tetragonal KNaMoO2F4 (P4/nmm) / r2SCAN+rVV10 / total spin moment per formula unit 0.00 μB
monoclinic RbTlO (C2/m) / r2SCAN+rVV10 / net magnetic moment 0.00 μB/formula unit
Mn2SeTe (P2/m) / vdW-DF-cx / net magnetic moment 0.00 μB per formula unit
MnNi5Al4 (P4/mmm) / LDA / total magnetic moment per formula unit 4.08 μB
tetragonal VTeF2 (P4/mmm) / r2SCAN+rVV10 (remark: not the ground state) / M_tot per f.u. 2.04 μB
trigonal MnZnTe2 (P-3m1) / r²SCAN (remark: not the ground state) / net magnetic moment 4.97 μB per formula unit
MnCu3 (Pm-3m) / r²SCAN / net moment 0.00 μB/formula unit
triclinic NiV2O6 / HSE06 (remark: the magnetic order is undecided) / net magnetic moment 0.00 μB per formula unit
monoclinic Zn2Sb2S5 (Pc) / r2SCAN+rVV10 / net magnetic moment 0.00 μB per formula unit
tetragonal SrCaV2O6 (P4/mmm) / PBEsol (remark: doubtful; another spin order may be lower) / total spin moment per formula unit 0.72 μB
orthorhombic LiTlCdO3 (Imm2) / r²SCAN / total magnetic moment per formula unit 0.00 μB
rhombohedral Sc3CrO6 (R-3) / r2SCAN+D3 (remark: in its own antiferromagnetic order) / magnetic moment 0.00 μB per formula unit
Co3CuAl2 (P4mm) / r²SCAN (remark: another spin order may be lower) / total spin moment 2.78 μB per formula unit
monoclinic Ba6La2In4O15 (Cc) / r²SCAN / total spin moment 0.00 μB per formula unit
K4Mo14N21 (P-6) / r²SCAN / total spin moment 0.00 μB/formula unit
trigonal VZrS2Se2 (P-3m1) / revTPSS (remark: another spin order may be lower) / magnetic moment per formula unit 1.02 μB
Sr2MnZnO2S2 (P3m1) / N12-SX (remark: other calculations of this phase find no net moment) / total magnetic moment per formula unit 5.00 μB
Ag2B2Se3S (C2) / HSE06 / total spin moment 0.00 μB/formula unit
tetragonal Cr2CoAl3 (P4/mmm) / WC (remark: not the ground state) / net moment per formula unit 5.05 μB
MnGaTe2I (P2/m) / PBE+U / net moment per formula unit 0.00 μB
orthorhombic Y2PdGe6 (Amm2) / r²SCAN / M_tot per f.u. 0.00 μB
hexagonal WMnB (P-62m) / PBE / magnetic moment 0.00 μB per formula unit
Y7Ni2S2 (Imm2) / r²SCAN / magnetic moment 1.47 μB per formula unit
quaternary Heusler MnCoNiSn (F-43m) / r²SCAN / total magnetic moment 5.98 μB per formula unit
cubic CaSiO3 perovskite / PBEsol / total magnetic moment 0.00 μB/formula unit
Th3IrO4H5 (P4/mbm) / r2SCAN+rVV10 / magnetic moment 0.00 μB/formula unit
hexagonal NbCrAlC (P63mc) / r²SCAN / net magnetic moment 0.00 μB per formula unit
ErPt (Pm-3m) / r²SCAN (remark: 4f moments left out) / magnetic moment 0.00 μB/formula unit
orthorhombic MnSnSb (Fmmm) / r²SCAN / magnetic moment per formula unit 0.00 μB
tetragonal Mn3Fe3Ni4 (P4/mmm) / HISS (remark: another spin order may be lower) / total magnetic moment 22.71 μB per formula unit
orthorhombic Gd3FeTl10 (Pmmm) / PBE+U (remark: another spin order may be lower) / magnetic moment per formula unit 20.19 μB
monoclinic Cr4Ti5Si3O20 (C2) / r2SCAN+U / net magnetic moment 0.00 μB/formula unit